Calculated properties

- Cu₂Al₃ (R3̄m): DFT (r2SCAN) real part of the dielectric constant at a wavelength of 633 nm -21, imaginary part of the dielectric function at 633 nm 27
- ZnMoO₄ (zinc molybdate) (P2/c), +1.5% [001] uniaxial strain: DFT (PBEsol) strain energy 1.408 meV per atom, uniaxial stress (tension positive) 2.796 GPa
- TiNiCu (Cmcm): EAM (force field) (remark: doubtful: it relaxed to a cell whose proportions differ from the given one's by over 8%) volume 13.5 Å3/atom
- ordered ZnZr₀.₅Ti₀.₅N₂ (P1): the study of doping limits (r²SCAN, against HSE06's band edges) VBM-referenced Fermi energy at the hole-doping limit 1.16 eV, n-type doping limit below the conduction band minimum 0.88 eV, doping limit (lesser of n-type and p-type) 0.88 eV